{"formula": "B2Ca2GeO7", "sg": "P-42_1m, #113", "xc": "r²SCAN shifted to the HSE06 gap", "ordinary refractive index at 589 nm": 1.75, "refractive index n in the crystallographic c direction at λ = 589 nm": 1.74}
{"formula": "Li2HoBiS4", "sg": "P2/m", "xc": "r²SCAN shifted to the HSE06 gap", "index of refraction at 589 nm along a principal axis tilted 10° from a": 2.77, "refractive index n along [010] at λ = 589 nm": 2.93, "refractive index n for 589 nm light polarised almost normal to the a–b plane": 2.94}
{"formula": "C5H10Br2O2", "sg": "P2_1/c, #14", "xc": "r²SCAN+rVV10 shifted to the HSE06 gap", "refractive index n along [010] at λ = 589 nm": 1.63, "589 nm refractive index for polarization 38° off the c-axis": 1.70, "index of refraction at 589 nm along a principal axis tilted 25° from a": 1.74}
{"formula": "SbTeBr", "sg": "P3m1", "xc": "r²SCAN+rVV10 shifted to the HSE06 gap", "ordinary refractive index at 589 nm": 4.60, "refractive index n in the crystallographic c direction at λ = 589 nm": 3.62}
{"formula": "BiO5Ru", "sg": "P1, #1", "xc": "r²SCAN+rVV10 shifted to the HSE06 gap", "index of refraction at 589 nm along a principal axis tilted 26° from a": 2.79, "589 nm refractive index for polarization 31° off the c-axis": 2.58, "principal refractive index at 589 nm (10° from b)": 3.54}
{"formula": "ordered LiHf0.5Ti0.5RhGe", "sg": "P-4m2, #115", "xc": "r²SCAN shifted to the HSE06 gap", "ordinary refractive index at 589 nm": 5.15, "refractive index n in the crystallographic c direction at λ = 589 nm": 5.03}
{"formula": "K2O6PbSc2", "sg": "C2/m, #12", "xc": "r²SCAN shifted to the HSE06 gap", "refractive index at 589 nm normal to the ab plane": 1.83, "refractive index along the a axis at 589 nm": 2.03, "refractive index n along [010] at λ = 589 nm": 2.03}
{"formula": "CsHMnO10P3", "sg": "C2, #5", "xc": "r²SCAN+U shifted to the HSE06 gap", "refractive index n for 589 nm light polarised almost normal to the a–b plane": 1.55, "refractive index n along [010] at λ = 589 nm": 1.65, "index of refraction at 589 nm along a principal axis tilted 6° from a": 1.67}